- Ba2Pt [R-3m, No. 166]: DFT-PBE magnetic moment 0.00 μB/formula unit
- Hf12Ti35Si [Amm2, No. 38]: DFT (r2SCAN) magnetic moment 0.00 μB/formula unit
- 4H-SrMnO3 [P63/mmc, No. 194]: HSE03 (remark: not the ground state) magnetic moment 3.0 μB/formula unit
- TiCrC [P3m1, No. 156]: DFT-PBE magnetic moment 0.46 μB/formula unit
- Cs2TiAs2 [Ibam, No. 72]: r2SCAN+rVV10 magnetic moment 0.00 μB/formula unit
- Rb2Na2Au2Te5 [Imm2]: DFT (r2SCAN) magnetic moment 0.00 μB/formula unit
- Cu4ZnAl [Amm2, No. 38]: DFT (r2SCAN) magnetic moment 0.00 μB/formula unit
- BaCa(O2)2 [P4/mmm, No. 123]: DFT (r2SCAN) magnetic moment 0.00 μB/formula unit
- Fe3Pt [P2/m]: DFT (r2SCAN) (remark: another spin order may be lower) magnetic moment 9.03 μB/formula unit
- Mn2Pt3Cu [P4/mmm, No. 123]: DFT (LDA) magnetic moment 0.00 μB/formula unit
- ThHf2N4 [Pnma, No. 62]: DFT (r2SCAN) magnetic moment 0.00 μB/formula unit
- BaSc2FeO6 [R-3, No. 148]: HSE03 (remark: another spin order may be lower) magnetic moment 2.0 μB/formula unit
- Ca2ScHfSb2 [P-4m2, No. 115]: DFT (r2SCAN) (remark: the magnetic order is undecided) magnetic moment 0.00 μB/formula unit
- Fe2CrMn [Fm-3m, No. 225]: SOGGA11 (remark: another spin order may be lower) magnetic moment 4.88 μB/formula unit
- NaIn2Sn [P4/mmm]: DFT (r2SCAN) magnetic moment 0.00 μB/formula unit
- Y3Te2 [C2/m, No. 12]: r2SCAN+rVV10 magnetic moment 0.00 μB/formula unit